Calculated properties

Co2Ni2GeSi [#99] was studied in MACE-MPA-0 (machine-learned potential), where its volume of the unit cell equals 70.17 Å³, its number of formula units Z equals 1 and its volume per atom equals 11.70 Å³. K2Ge2F4ICl [Pm] was studied in DFT-PBEsol, where its conventional cell volume equals 252.9 Å³, its number of formula units Z equals 1 and its volume per atom equals 25.29 Å³. Within r2SCAN+rVV10, PbAuF5 [#15] is found to have a volume of the conventional unit cell of 465.1 Å³, a number of formula units Z of 4 and a volume per atom of 16.61 Å³. In3GaTe2Se2 [#8] was studied in DFT (LDA), where its volume of the conventional unit cell equals 480.7 Å³, its number of formula units Z equals 2 and its volume per atom equals 30.05 Å³. Tl2InTaS5 [C2/m] was studied in DFT-r2SCAN, where its unit-cell volume equals 927.0 Å³ and its number of atoms in the cell equals 36. Within DFT-r2SCAN, LuTiGe [P4/nmm] is found to have a unit cell volume (6 atoms) of 119.3 Å³. Within DFT-r2SCAN, Ca2GeF8 [#12] is found to have a unit-cell volume of 283.7 Å³, a number of formula units Z of 2 and a volume per atom of 12.89 Å³. Within DFT-r2SCAN, FrK2AgAu2As2 [C2/m] is found to have a unit cell volume (16 atoms) of 471.5 Å³. Within DFT-PBE, Cs2TeSe2 [#36] is found to have a unit-cell volume of 823.7 Å³ and a number of formula units Z of 4. Mg5Be3B12 [R-3m] was studied in DFT-PBE, where its conventional cell volume (hexagonal axes) equals 549.6 Å³ and its number of formula units Z equals 3. TiZrBi [I4/mmm] was studied in DFT-HSE06, where its cell volume V (12 atoms) equals 264.3 Å³ and its volume per atom equals 22.02 Å³. Within LDA+SOC, KCuC2 [#123] is found to have a unit cell volume of 82.15 Å³ and a number of atoms in the cell of 4. Within vdW-DF, TiSnS4 [#10] is found to have a unit cell volume (6 atoms) of 142.2 Å³ and a volume per atom of 23.69 Å³. In2GaAl2As5 [#119] was studied in DFT-PBEsol, where its unit cell volume equals 497.6 Å³ and its number of formula units Z equals 2. Ho4CoAl12 [#229] was studied in DFT-PBE, where its volume of the unit cell equals 627.3 Å³ and its number of formula units Z equals 2. Within DFT-r2SCAN, ErTiP [#129] is found to have a cell volume of 110.0 Å³, a number of formula units Z of 2 and a volume per atom of 18.34 Å³. CuInW2O8 [#15] was studied in PET-OMAD-S (machine-learned potential), where its unit cell volume equals 553.5 Å³ and its number of atoms in the cell equals 48. Within MACE-MPA-0 (machine-learned potential), alpha-LiH2N is found to have a cell volume of 268.5 Å³ and a number of formula units Z of 8. Within DFT-r2SCAN, B2 CaCd [#221] is found to have a volume of the unit cell of 55.72 Å³ and a number of formula units Z of 1. HgZnTe2 [P3m1] was studied in DFT (LDA), where its unit cell volume equals 119.4 Å³ and its number of formula units Z equals 1. Pt5Sn2 [#123] was studied in r2SCAN+SOC, where its conventional cell volume (7 atoms) equals 122.7 Å³. Within DFT-r2SCAN, TaPO5 [#15] is found to have a unit cell volume (28 atoms) of 354.8 Å³. Within RPBE, ordered Sc0.75In0.25N [#221] is found to have a volume of the unit cell of 97.37 Å³ and a number of atoms in the cell of 8. Within r2SCAN+D3(BJ), Pt3SSe5 [#157] is found to have a cell volume (9 atoms) of 185.9 Å³. Within DFT-PBE, ordered Mg0.75Zn0.25Te [#221] is found to have a volume of the conventional unit cell (8 atoms) of 208.5 Å³. Within DFT-r2SCAN, UMn2Ge2 [#139] is found to have a volume of the unit cell (Z = 2) of 182.5 Å³. fcc copper was studied in DFT-PBEsol, where its cell volume V equals 45.35 Å³ and its number of atoms in the cell equals 4. Within DFT-HSE06, YNi3Si2 [P6/mmm] is found to have a unit cell volume (6 atoms) of 82.37 Å³. Within DFT (LDA), Cu2Au7 [#162] is found to have a unit cell volume of 142.1 Å³ and a number of atoms in the cell of 9. Within DFT-r2SCAN, TcBe4Cd3Sn8P16 [#82] is found to have a unit cell volume of 1421 Å³ and a number of atoms in the cell of 64. Within DFT-PBE, Y2Hf5O13 [P1] is found to have a cell volume (20 atoms) of 243.6 Å³ and a volume per atom of 12.18 Å³. Ga5AlAs6 [#8] was studied in GFN1-xTB (tight binding), where its unit cell volume equals 567.9 Å³ and its number of formula units Z equals 2.